Computed values

ErZn2 (Imma) | DFT (r2SCAN) | r.m.s. band velocity at the Fermi level 0.55 ×10⁶ m/s | electron–phonon coupling-weighted log-average phonon energy ħω_log 11 meV | root-mean-square phonon energy ħω_2 weighted by electron–phonon coupling 13 meV | λ⟨(ħω)²⟩ 76 meV² | energy below which phonons contribute 50% of the EPC constant λ 12 meV | highest phonon energy ħω_max 26 meV